Calculated properties

C15 ZrCo2 (Fd-3m) / vdW-DF3-opt2 / net magnetic moment per formula unit 0.00 μB
orthorhombic TbNi2Ga (Pmma) / DFT-PBE (remark: 4f moments left out) / total spin moment 0.00 μB per formula unit
Zn3SnSe5 (P3m1) / r²SCAN+rVV10 / net moment 0.00 μB per formula unit
orthorhombic Sr2Ga2O5 (Pbca) / DFT-HSE06 / total spin moment 0.00 μB per formula unit
orthorhombic La3Cu4Ga4 (Immm) / DFT-r2SCAN / magnetic moment per formula unit 0.00 μB
LiGa2Al3Te2Se6 (C2) / r²SCAN+rVV10 / net magnetic moment 0.00 μB/formula unit
cubic UN / RPBE / magnetic moment 1.41 μB per formula unit
τ-MnAl / SOGGA (remark: other calculations of this phase find no net moment) / total spin moment 2.40 μB per formula unit
orthorhombic PBr2Cl (Pnma) / r²SCAN+D4 / net moment 0.00 μB/formula unit
tetragonal BaMgI4 (I41/a) / r²SCAN+rVV10 / magnetic moment 0.00 μB/formula unit
orthorhombic BaV2O6 (C222) / DFT-r2SCAN / magnetic moment 0.00 μB/formula unit
tetragonal CrCd4Zn3Sn8Sb16 (I-4) / r²SCAN+rVV10 / total magnetic moment 4.00 μB per formula unit
rhombohedral BaZr(BO3)2 (R-3) / r²SCAN+rVV10 / net moment per formula unit 0.00 μB
tetragonal LiZrGa2 (P4/mmm) / r²SCAN+rVV10 / total magnetic moment 0.00 μB per formula unit
tetragonal Fe2CoNi (P4/mmm) / DFT (LDA) / magnetic moment per formula unit 7.61 μB
orthorhombic CsZnMnF6 (Imma) / r²SCAN+U / net moment per formula unit 0.00 μB
tetragonal Rb5Co2F12 (P4/m) / r²SCAN+U (remark: the magnetic order is undecided) / total spin moment 5.00 μB per formula unit
trigonal CoS2O6F2 (P-3) / LDA+U / net moment per formula unit 3.00 μB
Hg3Bi (P4/mmm) / DFT-r2SCAN / total magnetic moment 0.00 μB per formula unit
2H-GeSi / DFT-r2SCAN / net magnetic moment 0.00 μB per formula unit
triclinic Hf3Ta2O11 (P-1) / DFT-r2SCAN / net moment 0.00 μB/formula unit
cubic Tl3AsSe4 (I-43m) / DFT-r2SCAN / total spin moment 0.00 μB per formula unit
rhombohedral BiFe2AlO6 (R3) / revTPSS / total spin moment 0.00 μB/formula unit
tetragonal Ba2CuAuO4 (P4/mmm) / DFT (LDA) / magnetic moment per formula unit 0.00 μB